Computed values

Crystal; Space group; Case; Method; Remark; Result
LiBaNpN3; Cmcm; -; r2SCAN; -; "energy above hull 0.0 meV/atom; cohesive energy 4.91 eV/atom; density 7.91 g/cm³; formation energy with spin-orbit coupling -1.227 eV/atom"
MgZnSn2As4; I-4; (100) in-plane biaxial strain of +1%; PBEsol; without LO-TO splitting; highest zone-center phonon frequency 299 cm⁻¹